{"formula": "nickel(II) metavanadate", "sg": "#15", "xc": "HSE06", "unit cell volume [Å³]": 474.5, "number of formula units Z": 4}
{"formula": "KGeNO", "sg": "#29", "xc": "r²SCAN+rVV10", "unit cell volume [Å³]": 239.6, "number of atoms in the cell": 16}
{"formula": "CaGeS₂", "sg": "#227", "xc": "vdW-DF3-opt2", "unit cell volume [Å³]": 1378, "number of formula units Z": 16}
{"formula": "CsGeSb", "sg": "#156", "xc": "WC", "unit cell volume [Å³]": 105.2, "number of formula units Z": 1}
{"formula": "AgCo₂", "sg": "#139", "xc": "PBEsol", "unit cell volume (Z = 2) [Å³]": 75.47, "volume per atom [Å³]": 12.58}
{"formula": "NbGaS₂Se₂", "sg": "#10", "xc": "PBE+D3(BJ)", "unit cell volume [Å³]": 126.0, "number of atoms in the cell": 6}
{"formula": "MgCd₃STe₃", "sg": "#160", "xc": "r2SCAN", "unit cell volume (hexagonal axes, 24 atoms) [Å³]": 774.1}
{"formula": "Ga₂Ni₄La₂Ba", "sg": "#12", "xc": "r2SCAN", "unit cell volume [Å³]": 368.5, "number of atoms in the cell": 18, "volume per atom [Å³]": 20.47}